DFT results

Within r2SCAN shifted to the HSE06 gap, LiBa2GaO4 (P2_1/m, #11) is found to have a long-wavelength refractive index of 1.86, an electronic part of the relative permittivity (εel) of 3.45, a refractive index at 589 nm of 1.89, an optical anisotropy Δn in the long-wavelength limit of 0.057, a birefringence value (Δn) at λ = 589 nm of 0.062 and an Abbe no. of 40.

the Rb4KF5(100) surface (I4/mmm, #139) (3.9 Å thin film) was studied in HISS+SOC (remark: doubtful: it includes the strain energy of another functional's geometry), where its surface energy per unit area equals 0.3 J/m^2.

Within DFT (r2SCAN), Fe2HfAl (P4/mmm) is found to have an average volume per atom of 14 Å³/atom.

NaAt (Fm-3m, #225) was studied in r2SCAN+rVV10, where its ⟨V_Bader⟩(Na) equals 10.5 Å^3 and its ⟨V_Bader⟩(At) equals 60.9 Å^3.